DFT results

[DD-RSH-CAM] CuAu-ordered GaAlAs2 [P-4m2], As vacancy (remark: further charges may be stable): FWHM at 300 K of the luminescence from hole capture by a centre of charge 0 = 0.35 eV
[r²SCAN] Sc2Mg12N3 [R-3m], spin-orbit: if heavy: electron-phonon resistivity at 300 K along the direction of highest conductivity = 7.26 uOhm cm, resistivity anisotropy ρ_max/ρ_min = 175.00, r2SCAN Ziman electron-phonon resistivity at 77 K, SOC-corrected where applicable = 1.27 uOhm cm, phonon-limited TCR at 300 K (r2SCAN, including any SOC correction) = 0.384 % per K, electron Drude lifetime τ_D at T = 300 K from r2SCAN, with spin–orbit correction if any = 21.2 fs, ω_p (r2SCAN + SOC correction, if any) = 4.61 eV
[r²SCAN] orthorhombic OsTaZr(011) surface [Imma]: γ_surf = 2.82 J m⁻²
[r2SCAN+U] tetragonal FeLi6O4 [P42/nmc]: basal-plane hole effective mass = 16 m_e, effective mass of holes in the c direction = 5.6 m_e